Computed values

FeVSbO6 in P42nm by r²SCAN → formation energy -1.95 eV atom⁻¹
Heusler LiAg₂Sn in Fm-3m by GGA-PBEsol → formation energy -0.25 eV atom⁻¹